r²SCAN+U gives spinel CoFe2O4 (Fd-3m) a mean free path at which the normalized cumulative κ_ph reaches 0.5 at 300 K in r²SCAN+U BTE calculations of 164.3 nm, a four-phonon contribution to the total scattering rate of heat-carrying phonons at 300 K (BTE, r2SCAN+U) of 4.7 % and an increase in κ_L for isotopically pure versus natural material at 300 K in r2SCAN+U of 0.22 %.